Calculated properties

Formula; Space group; Case; Method; Remark; Result
RuTa3; Immm, orthorhombic; -; r2SCAN; -; "plasma frequency ω_p 5.27 eV; root-mean-square Fermi velocity 6.32 ×10⁵ m/s; figure of merit ρ_0λ 12.1 ×10⁻¹⁶ Ω m²; smallest principal plasma frequency 4.71 eV; largest principal plasma frequency 5.57 eV; product of bulk resistivity and mean free path (ρ_0λ) along the optimal axis 10.1 ×10⁻¹⁶ Ω m²"
BeLaCsSe3; Cmcm, orthorhombic; -; HSE06; -; "calculated lowest direct bandgap 3.19 eV; calculated band gap with SOC 2.98 eV"
CuNiSr2Sb2; P-6m2, hexagonal; -; PBEsol+SOC; -; "electrical resistivity along the a axis at 300 K 17 μΩ-cm; electrical resistivity along the c axis at 300 K 480 μΩ-cm"
Ni4RhCu4; I4/mmm; -; r2SCAN; -; "optical reflectivity R at 450 nm 59 %; optical reflectivity R at 550 nm 64 %; optical reflectivity R at 633 nm 69 %; optical reflectivity R at 650 nm 70 %"
VMnRbCl6; C2, monoclinic; -; HSE06; -; "highest Mn on-site moment magnitude within atom-centered spheres 4.49 μ_B; highest V on-site moment magnitude within atom-centered spheres 1.76 μ_B"
Al7Ga4Ca3; C2/m, monoclinic; -; r2SCAN; -; single-crystal elastic constant C46 1.7 GPa
WC/AlN(10-10) metal-semiconductor junction; -; -; r²SCAN with HSE06 band edges; this method failed its lab check; "E_c − E_F at the interface 2.76 eV; E_F − E_v at the interface 2.84 eV"
Mg2MnO3; Immm; -; r²SCAN+SOC; -; "magnetocrystalline anisotropy coefficient 0.019 MJ/m³; magneto-crystalline anisotropy energy E_MCA 0.0069 meV per magnetic atom"
La3Si4; Cmcm, orthorhombic; -; r2SCAN; -; "partial DOS of La 5d states at E_F per eV and La atom 0.59; partial DOS of La 4f states at E_F per eV and La atom 0.049; partial DOS of Si 3p states at E_F per eV and Si atom 0.18"
Sr2Ir2Al3; C2/m; -; r2SCAN; -; g(E_F) 0.51 per eV per atom
pyrochlore Ru2Ca2O7; -; -; r2SCAN; -; "mean linear CTE at 300 K 7.2 10⁻⁶/K; average linear CTE (300–1000 K) 8.6 10⁻⁶/K; fully quasi-harmonic thermal expansion coefficient at 300 K 7.5 10⁻⁶/K; thermodynamic Gruneisen parameter (300 K) 1.32; thermal pressure coefficient at 300 K 3.6 MPa/K; zero-point volume expansion 0.71 % of volume"
SnPbTe2; R3m, rhombohedral; p-type conduction; HSE06+SOC; -; "thermoelectric power at 900 K and a carrier density of 1e+18 cm⁻³ -47 uV/K; thermoelectric power at 900 K and a carrier density of 1e+20 cm⁻³ 167 uV/K; thermoelectric power at 900 K and a carrier density of 1e+21 cm⁻³ 75 uV/K"